Computed values

We ran r²SCAN on La2Ag2In (Cmmm) and found that its minimum Ag–Ag interatomic distance is 2.83 Å, its Ag–In nearest-neighbor distance is 3.03 Å and its La–Ag nearest-neighbor distance is 3.24 Å.

When AmMoO6 (P21/c) is calculated with r²SCAN, the Am–O nearest-neighbor distance is 1.72 Å and the Mo–O nearest-neighbor distance is 1.76 Å.